First-principles data

r²SCAN gives CaIn2N2 [R-3m] a density of states at the Fermi energy of 0.004 per eV per atom. anisotropic Eliashberg theory in r2SCAN predicts that Zr5Ge3 [P63/mcm] has an anisotropic Migdal–Eliashberg critical temperature T_c (r²SCAN, SOC-corrected where applicable) of 0.0 K. r²SCAN predicts that MnFe4Al3 intermetallic [#123] has a principal component of the electric field gradient at the manganese site of -1.48 ×10²¹ V/m², an electric field gradient asymmetry η at the manganese nucleus of 0.00, an abs(C_Q) for Mn of 11.8 MHz and a Mn NQR frequency ν_NQR (highest line) of 3.53 MHz. HSE06 predicts that TlLa(SO4)2 [#166] has a computed energy gap of 6.77 eV. r2SCAN+rVV10 predicts that Cs2Zr7CI18 [#148] has an average Bader charge of Cs of 0.84 e, an average Bader charge of Zr of 1.68 e, an average Bader charge of C of -2.54 e and an average Bader charge of I of -0.61 e. r2SCAN+rVV10 predicts that Sb3AsO6 [#4] has a computed energy gap of 2.59 eV. r2SCAN with spin–orbit coupling gives zinc tin arsenide [#160] (remark: The undoped crystal's own electrons and holes change the coefficient by 10 μV/K or more up to 10¹⁹ per cm³ at 300 K, up to 10²⁰ at 600 K and up to 10²⁰ at 900 K, and the second set's often at heavier doping and lower temperature too. Those values, of which some even have their sign reversed, hang on the gap, and on giving electrons and holes the same relaxation time. r2SCAN usually makes a gap too narrow. HSE06 gives these bands a gap of 0.04 eV) a S_a (undoped, 300 K) of -50 uV/K, a S_a (undoped, 600 K) of -60 uV/K, a S_a (undoped, 900 K) of -60 uV/K, an intrinsic Seebeck coefficient along the c axis at 300 K of -170 uV/K, an intrinsic Seebeck coefficient along the c axis at 600 K of -185 uV/K and an intrinsic Seebeck coefficient along the c axis at 900 K of -177 uV/K. r²SCAN predicts that barium aluminum tantalate [#166] has a number of electrons in occupied 5p states per Ba atom of 5.9, a VBM-referenced center of mass of the occupied Ba 5p partial DOS of -10.64 eV, a number of electrons in occupied 3p states per Al atom of 0.6, a VBM-referenced center of mass of the occupied Al 3p partial DOS of -3.90 eV, a number of electrons in occupied 5d states per Ta atom of 2.5 and a VBM-referenced center of mass of the occupied Ta 5d partial DOS of -3.77 eV.